| Formula | Symmetry | System | Functional | Result |
|---|---|---|---|---|
| BaRhCd | C2/m | (401) surface | DFT (r2SCAN) | work function Φ 2.9 eV |
| VMoB3 | C2/m | 2 + 2 superlattice | DFT (r2SCAN) | density of states within about 0.4 eV of the Fermi energy 0.370 states/eV per atom |